First-principles data

r2SCAN+rVV10 predicts that a film of TmTl (110) (Pm-3m) on La<sub>2</sub>O<sub>3</sub> (110) (Ia-3) (remark: this method failed a lab check: work of separation) has a work of separation of 1.51 J m⁻².
r2SCAN with HSE06 band edges predicts that the Mo<sub>As</sub> defect in SrAgAsO<sub>4</sub> (Cmcm) (remark: further charges may be stable) has a number of unpaired electrons (q = +1) of 0.00 and a number of unpaired electrons (q = 0) of 1.
r2SCAN+rVV10 gives a film of CuGaS<sub>2</sub> (101) (I-42d) on TiS<sub>3</sub> (10-1) (P2<sub>1</sub>/m) a work of separation of 0.415 J m⁻², a smallest cross-interface atomic separation of 2.23 Å and an interfacial dipole of 0.266 eV.
PBEsol gives CoPt (P4/nmm) a v<sub>L</sub> (polycrystal) of 5.032 km/s, a transverse acoustic velocity v<sub>T</sub> in polycrystalline form of 2.664 km/s and an elastic Debye temperature θ<sub>D</sub> of 378.1 K.
r2SCAN predicts that VBO<sub>4</sub> (I4<sub>1</sub>/amd) has a mass density of 4.40 g cm⁻³, a formation energy ΔE<sub>cp</sub> relative to the most competing phases of 164 meV/atom and a cohesive energy of 6.05 eV per atom.
r2SCAN gives amorphous Si<sub>64</sub>N<sub>16</sub>O<sub>5</sub>H<sub>15</sub> (2.135 g/cc) (remark: a learned potential made the glass) a static dielectric constant ε<sub>0</sub> of 11.876.
r2SCAN predicts that Pu<sub>2</sub>CuSi<sub>2</sub> (C2/m) has a DOS at the Fermi level (SOC included) of 0.83 per eV per atom.
r2SCAN predicts that Co<sub>14</sub>NiPd (Amm2) has a nearest-neighbour Co–Co distance of 2.44 Å, a nearest-neighbour Co–Ni distance of 2.48 Å and a nearest-neighbour Ni–Pd distance of 2.49 Å.
r2SCAN shifted to the HSE06 gap predicts that Rb<sub>2</sub>K<sub>2</sub>PdO<sub>4</sub> (C2/m) has a theoretical energy difference ΔE (absorption onset minus band gap) of 0.08 eV, an energy at which direct absorption first reaches 10 per micrometre of 1.64 eV, an α at 589 nm (direct transitions only) of 1.5 per μm and a limiting efficiency of a 0.5-micrometre-thick solar cell based on the direct absorption spectrum of 28.6 %.
r2SCAN predicts that the Na<sub>Hf</sub> defect in Co<sub>2</sub>HfSi<sub>2</sub> (I4/mmm) (1 out of 5) has a substitutional energy of 2.66 eV.
r2SCAN+rVV10 gives SrCaHgAs2 (Cmc21) a V<sub>zz</sub> at the Sr nucleus of 3.16 ×10²¹ V/m², a Sr quadrupolar asymmetry parameter η<sub>Q</sub> of 0.01, an abs(C<sub>Q</sub>) for Sr of 23.3 MHz, a position of the highest-frequency peak in the strontium NQR spectrum of 3.88 MHz, a V<sub>zz</sub> at the Ca nucleus of 1.15 ×10²¹ V/m² and a Ca quadrupolar asymmetry parameter η<sub>Q</sub> of 0.14.
r2SCAN predicts that the (10-10) surface of CaZnSn (P63mc) (ending in ZnSn over ZnSn) has a vacuum work function of 4.61 eV.
r2SCAN predicts that LiYPdGe<sub>2</sub> (I-4m2) has a bulk modulus B<sub>0</sub> of 95 GPa.
r2SCAN gives Sr2MgPaS5 (Cmc21) a ΔE<sub>f</sub> of -2.08 eV per atom.
r2SCAN gives β′-molybdic oxide (P2<sub>1</sub>/c) a wavenumber of the most intense infrared band of 73 cm⁻¹, an I<sub>IR</sub> of the strongest band of 2832 km/mol, a total IR intensity of 8895 km/mol and a highest polar LO phonon frequency of 1013 cm⁻¹.
r2SCAN gives CaTcO3 (Pnma) a first-order pressure coefficient of the electronic gap of -0.1 meV/GPa, a theoretical derivative of the band gap with respect to ln V of 0.01 eV, a theoretical V(∂E<sub>g</sub>^dir/∂V) of 0.17 eV, a slope of ln(magnetic moment) vs. ln(volume) of 0.45 and a hydrostatic bulk modulus of 190 GPa.
r2SCAN predicts that YSi<sub>3</sub>N<sub>5</sub> (P2<sub>1</sub>2<sub>1</sub>2<sub>1</sub>) has a most intense Raman peak of 132 cm⁻¹, a Raman peak area percent (strongest line) of 25, a Raman scattering efficiency of the most intense mode of 92 ×10⁻⁹ per cm per sr, a Raman efficiency summed over all modes of 370 ×10⁻⁹ per cm per sr and an isotropic average of the electronic dielectric tensor of 4.81.
r2SCAN+rVV10 predicts that CrTeI (R3m) has a net spin moment of 0.00 μ_B/atom.
r2SCAN+U gives Mn<sub>2</sub>Pt<sub>2</sub>O<sub>7</sub> (Fd-3m) (600 K) a phonon frequency below which 50% of the heat is carried for a grain size of 100 nm of 85 cm⁻¹ and a phonon frequency below which 90% of the heat is carried for a grain size of 100 nm of 286 cm⁻¹.
r2SCAN+U gives ferric borate (Pnma) a Fe rms displacement from equilibrium along a, ⟨u_a²⟩^(1/2), at 298 K of 0.064 Å, a b-axis RMS displacement of Fe at 298 K of 0.063 Å, a u<sub>rms</sub> of Fe along c at 298 K of 0.066 Å, a B rms displacement from equilibrium along a, ⟨u_a²⟩^(1/2), at 298 K of 0.072 Å, a b-axis RMS displacement of B at 298 K of 0.063 Å and a u<sub>rms</sub> of B along c at 298 K of 0.063 Å.
r2SCAN predicts that Ti5TaCo6 (Immm) has a product of resistivity and electron mean free path along the least favourable axis of 14.3 ×10⁻¹⁶ Ω m² and a degree of transport spin polarisation of 33 %.
r2SCAN gives Cu2ZrTeS2 (C2/m) a shear modulus of 14.6 GPa, a Young's modulus (Y) of 38.7 GPa, a Poisson's ratio ν of 0.33, a mass density of 5.36 g cm⁻³, a hydrostatic bulk modulus of 28.0 GPa and a Ranganathan–Ostoja-Starzewski anisotropy index of 12.
r2SCAN+U gives Ca<sub>2</sub>NbMoO<sub>6</sub> (P2<sub>1</sub>/c) an E(VB) − E(VB−1) in the spin channel of the valence-band maximum of 0.16 eV.
rVV10 gives PtSSe (Cm) an atomic volume of 20.8 A^3/atom.